Simulation summary

- CuAuAl2Te4 (space group I-4), (101) surface, ending in Te over Al, from the bulk band edges: HSE06 surface ionization energy 5.60 eV
- Mo2 V3 (space group #166), -2.25% [0001] uniaxial strain: r²SCAN+SOC near-Fermi-level density of states (DOS, window half-width ≈ 0.2 eV) 0.956 states/eV per atom, E_strained − E_unstrained 3.264 meV atom⁻¹, uniaxial stress σ (positive in tension) -2.471 GPa
- Ca2 Ge3 Pd2 (space group #63): r²SCAN real part ε1 of the complex permittivity for 633 nm light 2.5, imaginary relative permittivity (2nk) at 633 nm 15
- Co8 Nb1 Ta2 Ti1 (space group #8), point defect Zr_Ta (next to 12 Co, 3 Ta and 1 Ti), 1 in every 6 substituted: r²SCAN (remark: doubtful: two programs disagree under PBEsol) M_tot per cell 33.38 μ_B
- Ga1 Na1 Te2(110) surface (space group #140): r²SCAN+rVV10 surface formation energy 0.29 J/m^2
- Ga-1212 (Sr2YCu2GaO7): r²SCAN distance to the convex hull 0.0 meV atom⁻¹, cohesive energy 5.31 eV atom⁻¹, theoretical density 5.67 g cm⁻³; vs expt.: density 5.678 g/cm³ (single crystal, 153 K, X-ray density, single-crystal X-ray diffraction)
- chalcopyrite-type BeSiP2, holes in the valence band: HSE06 with spin–orbit coupling Seebeck coefficient (1e+18 cm⁻³ doping, 900 K) 692 μV K⁻¹, Seebeck coefficient (1e+19 cm⁻³ doping, 900 K) 494 μV K⁻¹, Seebeck coefficient (1e+20 cm⁻³ doping, 900 K) 298 μV K⁻¹, Seebeck coefficient (1e+21 cm⁻³ doping, 900 K) 123 μV K⁻¹
- Ca2Pt4Ga3Ge (space group P-4m2): r²SCAN (remark: metallic, and in good metals electrons carry most of the heat) ratio of bulk modulus to shear modulus 3.79, vl 4.00 km/s, transverse elastic wave velocity vt 1.77 km/s, Debye-averaged speed of sound 1.99 km/s, Debye temperature (ΘD) 224 K, lower limit of lattice thermal conductivity 0.60 W/m·K
- Ag2 Cs2 Pa1 Te4 (space group #12): r²SCAN+rVV10 electron DOS mass mde 5.3 m_e, effective density of states in the conduction band at 300 K 3.1e+20 cm⁻³, energy difference from the first conduction band to the next with the same spin 0.08 eV, effective hole mass for density of states calculations 20 m_e, valence band effective density of states Nv at 300 K 2.3e+21 cm⁻³, energy separation to the next valence band of the same spin 0.32 eV
- V5Pd (space group Cmmm): MACE-MPA-0 (machine-learned potential) min. optical phonon freq. at Γ (imag. as negative) 110.5 cm^-1
- YPd4Al (space group Cmmm): r²SCAN C44 24.0 GPa, C55 70.0 GPa, C66 39.1 GPa
- LaAl4 (space group I4/mmm): r²SCAN ωp 5.03 eV, root mean square (RMS) electron velocity on the Fermi surface 6.34 ×10⁵ m/s, ρλ 13.6 ×10⁻¹⁶ Ω m², minimum plasma energy ħω_p 4.89 eV, ωp,max 5.29 eV, resistivity scaling figure of merit ρλ for the best axis 11.3 ×10⁻¹⁶ Ω m²